First-principles data

formula	space group	method	remark	result
monoclinic Ti4CN	P2/m, No. 10	r²SCAN	-	net moment per formula unit 1.05 μB
hexagonal Ta2NbAlB8	P6/mmm, No. 191	r²SCAN	-	total spin moment 0.00 μB per formula unit
orthorhombic La3NiRu	Pmmn, No. 59	r²SCAN	-	net magnetic moment 0.53 μB/formula unit
trigonal Ba3AgCoFeO8	P3m1, No. 156	r2SCAN+U	the magnetic order is undecided	net magnetic moment 8.00 μB/formula unit
orthorhombic Ti8N7	Fmmm, No. 69	r²SCAN	-	magnetic moment 0.00 μB per formula unit
LiGe3SbTe5	Cm	r²SCAN	-	total spin moment 0.00 μB per formula unit
MnBiSbO6	P312	r²SCAN	other calculations of this phase find no net moment	magnetic moment per formula unit 4.99 μB
cubic AuCd	Fm-3m, No. 225	r²SCAN	-	total spin moment 0.00 μB per formula unit
Ta4W2Mo3	I4/mmm	r²SCAN	-	total spin moment 0.00 μB per formula unit
Ga2AlTe3	C2/m	vdW-DF3-opt2	-	total magnetization 0.00 μB per formula unit
tetragonal Ni7Te3	I4/mmm, No. 139	r2SCAN+rVV10	the magnetic order is undecided	magnetic moment per formula unit 2.37 μB
triclinic PuSe2IBr	P-1, No. 2	r2SCAN+rVV10	-	total magnetic moment per formula unit 0.00 μB